crystal & symmetry & system & measured & theory & remark & result \\
\hline
Mg8Ir4B & No. 227 & - & - & r2SCAN & metallic, and in good metals electrons carry most of the heat & K/μ 2.54; longitudinal wave velocity 4.50 km s⁻¹; shear-wave speed cs 2.29 km s⁻¹; average acoustic velocity 2.56 km s⁻¹; Debye temperature TD 295 K; theoretical minimum κL 0.76 W/mK \\
Ti5Mo4In & No. 123 & - & - & r2SCAN & - & optical dielectric constant (real part, 633 nm) -0.77; imaginary dielectric function ε2(633 nm) 19 \\
Cu2C6N5H4Br & No. 9 & - & - & HSE06 & - & calculated min. direct gap 2.56 eV \\
tetragonal barium peroxide & No. 139 & Cs_Ba center & - & the study of a defect (r2SCAN, against HSE06's band edges, with one trapped carrier's self-interaction removed) & - & defect formation energy (DFE) with EF at the center of the band gap, under defect-favoring growth conditions -0.04 eV \\
scandium niobate (ScNbO4) & No. 30 & Nb_i center & - & HSE06 & further charges may be stable & E(5+/4+) - E_VBM 2.83 eV; E_CBM - E(5+/4+) 2.09 eV; E(4+/3+) - E_VBM 2.87 eV; E_CBM - E(4+/3+) 2.05 eV; E(3+/+) - E_VBM 3.57 eV; E_CBM - E(3+/+) 1.35 eV \\
YTe2 & No. 129 & conduction electrons & - & r2SCAN+SOC & The undoped crystal's own electrons and holes change the coefficient by 10 μV/K or more up to 10²¹ per cm³ at 300 K, up to 10²¹ at 600 K and up to 10²¹ at 900 K, and the second set's often at heavier doping and lower temperature too. Those values, of which some even have their sign reversed, hang on the overlap, and on giving electrons and holes the same relaxation time. r2SCAN can close a real gap & Seebeck coefficient (1e+21 cm⁻³ doping, 600 K) 2 μV K⁻¹ \\
MnNi3 & P63/mmc & - & MnNi3 (phase not stated): ordered moment 3.2 μB (for Mn, ordered alloy, approximate, neutron diffraction and magnetization) & HSE03 & doubtful: the cells may be in different spin or electronic states, so their differences needn't come from the stated change & density of states within about 0.4 eV of the Fermi energy 0.412 states/eV per atom; spin polarization ratio near the Fermi energy -52.05 %; largest atomic spin magnetic moment 4.021 μB \\
Tl2BaTe2 & No. 164 & - & - & r2SCAN+rVV10 & - & net magnetization 0.00 μB per atom \\